{"compound": "As2 U1(001) surface", "space_group": "P4/nmm, #129", "method": "r2SCAN meta-GGA", "E_ads(C) from r2SCAN [eV]": 3.87}